Crystal & Space group & Case & Method & Remark & Result \\
\hline
B2CdO5Sr & No. 15 & at 300 K & r2SCAN meta-GGA & - & phononic part of the thermal conductivity 2.2 W/m·K; κ_lat without phonon-isotope scattering 2.2 W/m·K; lattice thermal conductivity at a grain size of 100 nm 1.7 W/m·K; thermal diffusivity of the lattice 0.96 mm²/s; ρc_v 2.30 MJ/(m³ K); heat-capacity-weighted mean anharmonic linewidth relative to frequency (%) 3.2 \\
Au4Ti11Zn9 & No. 65 & - & r2SCAN meta-GGA & - & Bader partial charge averaged over Ti sites 1.14 e; Bader partial charge averaged over Au sites -1.39 e; Bader partial charge averaged over Zn sites -0.78 e \\
AuCrSe4 & P2/m & - & r2SCAN meta-GGA & - & cell volume per atom 22.7 A^3/atom \\
C10H12CuN2O8S2 & No. 14 & - & r2SCAN+rVV10 & - & C 2p PDOS per atom integrated over occupied states 2.8; normalized first moment of the occupied C 2p projected density of states about the VBM -5.19 eV; O 2p PDOS per atom integrated over occupied states 4.9; normalized first moment of the occupied O 2p projected density of states about the VBM -3.66 eV; S 3p PDOS per atom integrated over occupied states 1.5; normalized first moment of the occupied S 3p projected density of states about the VBM -7.07 eV \\
Al2Ba2LaP4 & No. 12 & - & r2SCAN+rVV10 & - & avg. Im ε_inter for λ from 800 to 2500 nm 6.0 \\
N2PtTi3 & No. 194 & - & r2SCAN meta-GGA & - & unscreened Drude plasma energy 3.90 eV; lowest of the three principal unscreened plasma energies 3.30 eV; lowest volume plasmon energy Ep 12.83 eV; −ε1/ε2 at 633 nm 0.35; solar-weighted absorptance of an optically thick sample 37 %; VLT (10 nm film) 25 % \\
a-Ge2Sc2O7/4H-SiC stack & - & - & r2SCAN with hybrid band edges & a learned potential made the glass; this method failed a lab check: barrier for electrons & electron tunneling barrier 0.291 eV \\
CaNd2Po4 & No. 10 & - & r2SCAN+rVV10 & - & density-of-states mass of conduction electrons 0.52 m_e; effective conduction band density of states (300 K) 9.5e+18 per cm³; E_CB2 − E_CB1 0.05 eV; effective hole mass 0.48 m_e; hole density-of-states effective mass 0.63 m_e; hole effective density of states (Nv) at 300 K 1.3e+19 per cm³ \\
CaHfO6Sc2 & No. 148 & - & MACE-MPA-0 (machine-learned potential) & - & formation energy per atom -3.57 eV per atom \\
F4Sn & No. 141 & - & r2SCAN meta-GGA & - & ratio of bulk to shear moduli (K/G) 1.87; longitudinal wave velocity 5.07 km/s; transverse wave speed cT 2.83 km/s; average acoustic velocity 3.15 km/s; Debye characteristic temperature 412 K; minimum lattice thermal conductivity κ_min 1.2 W/m·K \\
Au3SrZn2 & No. 191 & - & rMS-RPBEl & doubtful: it includes the strain energy of another functional's geometry & formation energy per atom -0.49 eV per atom \\
GeSiTa & No. 151 & -0.8% uniaxial strain along [0001] & r2SCAN meta-GGA & - & a 4.882 Å; c 6.596 Å; D_calc 10.31 g/cm^3; mean distance to the closest neighbouring atom 2.597 Å; shortest Ge–neighbor distance in the first coordination shell 2.585 Å; distance from Ge to its farthest first-shell neighbor 2.885 Å \\
Pd3In2S2 & R-3m & - & PET-OMAD-S (machine-learned potential) & - & bulk modulus B 81 GPa \\
AlLaPt & No. 62 & - & r2SCAN meta-GGA & - & lightness in the CIE L*a*b* color space 76; color coordinate a* 1; CIELAB b* 3; CIE 1976 a,b chroma 3 \\
2H-BaNiO3 & No. 194 & lanthanum atom occupying a barium lattice site & r2SCAN with HSE06 band edges & further charges may be stable & zero-phonon line for hole capture in charge state 0 2.37 eV; relaxation energy for hole capture in charge state 0 0.97 eV; average phonon energy for hole capture in charge state 0 47 meV; classical NMP hole-capture barrier (initial charge state 0) 0.51 eV; free-to-bound emission peak (radiative hole capture, initial q = 0) 1.40 eV; FWHM at 300 K of the luminescence from hole capture by a centre of charge 0 0.59 eV \\
Cu2InAlS4 & I-42m & at 300 K & r2SCAN meta-GGA & - & phononic part of the thermal conductivity 6.7 W/m·K; κ_lat without phonon-isotope scattering 6.8 W/m·K; lattice thermal conductivity at a grain size of 100 nm 2.6 W/m·K; thermal diffusivity of the lattice 3.6 mm²/s; ρc_v 1.88 MJ/(m³ K); heat-capacity-weighted mean anharmonic linewidth relative to frequency (%) 2.9 \\